Computed values

formula; space group; theory; conventional cell volume [Å³]; number of atoms in the cell
BaZn2Si; P63/mmc; PBEsol; 181.6; 8